Computed values

r2SCAN with HSE06 band edges predicts that N incorporated on the O sublattice in monoclinic LuY₃O₆ (C2, no. 5) (4c (0.14, 0.38, 0.26)) (remark: further charges may be stable) has a trap level Et − Ev (3+/2+) of 1.09 eV, a trap depth Ec − Et (3+/2+) of 4.50 eV, a trap level Et − Ev (2+/0) of 1.58 eV, a trap depth Ec − Et (2+/0) of 4.01 eV, a trap level Et − Ev (0/-) of 2.41 eV and a trap depth Ec − Et (0/-) of 3.18 eV. r2SCAN predicts that cubic TaMnCoGa (F4̄3m, no. 216) (at 600 kelvin) has a 100 × F_cubic/F_harmonic at classical thermal displacements of 14, a % of heat-carrying phonon scattering from 4ph processes of 8 and a Wigner coherence term as a percentage of total κL of 1. r2SCAN+rVV10 gives monoclinic Cs₃TmY₂S₆ (C2/m, no. 12) (remark: 4f levels left out) an energy above hull (E_hull) of 3 meV per atom and a mass per unit volume of 4.58 g/cc. r2SCAN gives tetragonal Co₈Zn (I4/mmm, no. 139) an ε″ (interband, 0.5 eV) of 92, an ε″ (interband, 0.75 eV) of 49, an ε″ (interband, 1 eV) of 35, an ε″ (interband, 1.25 eV) of 25, an ε″ (interband, 1.5 eV) of 26 and an ε″ (interband, 2 eV) of 19. HSE06 predicts that a (110) slab of cubic TiTaMoIr (F4̄3m, no. 216) (film 8.9 angstroms in thickness) has a WF of 4.7 eV. GW (G₀W₀@r2SCAN) gives tetragonal MgZn₄O₅ (I4/mmm, no. 139) (biaxially strained by -0.75% in the (100) plane) a theoretical electronic band gap of 3.3 eV. In experiments on Zn0.8Mg0.2O (alloy, wurtzite, P63mc), the optical gap is 3.75 eV (film, 300 K, nominal composition, Mg fraction 0.1725 by EDX, Tauc plot of absorption). HSE06 predicts that tetragonal Cd₂SiS₄ (I4̄2m, no. 121) has a theoretical minimum direct band gap of 3.71 eV. r2SCAN predicts that tetragonal InAlPAs (I4₁md, no. 109) has a cell length a of 5.298 angstrom, a cell parameter along the c axis of 11.36 angstrom, a mass per unit volume of 5.161 g/cc and an average nearest-neighbor distance ⟨dNN⟩ of 2.589 angstrom. PBEsol gives orthorhombic BaCd₂ (Imma, no. 74) a formation enthalpy of -0.3 eV per atom. r2SCAN predicts that Y on La's site next to Zr on La's site in hexagonal La2O3 (P-3m1) has a binding energy Eb for (Y_La–Zr_La)• from Y_La× + Zr_La• (positive = bound) of 0.09 eV and a binding energy Eb for (Y_La–Zr_La)′ from Y_La× + Zr_La′ (positive = bound) of 0.18 eV. GAM gives monoclinic CoAg₄Sn (C2/m, no. 12) a mean density of states in a window of roughly ±0.2 eV centred on EF of 0.762 states/eV per atom, a spin polarization around the Fermi energy of -59.47 % and a maximum site-projected spin moment of 1.824 Bohr magnetons. HSE06+SOC gives holes in LaMgCuP2 (P3m1) a Seebeck coefficient S at T = 600 K and doping concentration 1e+18 cm⁻³ of 575 uV/K, a Seebeck coefficient S at T = 600 K and doping concentration 1e+19 cm⁻³ of 379 uV/K, a Seebeck coefficient S at T = 600 K and doping concentration 1e+20 cm⁻³ of 197 uV/K and a Seebeck coefficient S at T = 600 K and doping concentration 1e+21 cm⁻³ of 83 uV/K. HSE06 predicts that orthorhombic Ba₂Sc₂O₅ (Pbam, no. 55) has a formation enthalpy of -3.3 eV per atom. PBEsol gives monticellite (calcium magnesium orthosilicate) (Pnma, no. 62) a bulk modulus B of 107 GPa. Experimentally, it has a bulk modulus of 113 GPa (olivine, single crystal, 300 K, isothermal, K' fixed at 4, natural sample with minor Fe, high-pressure X-ray diffraction). r2SCAN with HSE06's shift predicts that amorphous ZnO-In₂O₃-SnO₂ (25.9 mol% SnO₂ and 23.5 mol% In₂O₃, balance ZnO) (remark: a learned potential made the glass) has a n(633 nm) of 2.119. r2SCAN+rVV10 predicts that Fm-3m Ag(110) on I-42d CuInTe2(110), fit 2 (remark: this method failed a lab check: work of separation) has a W_sep of 1.08 J/m2.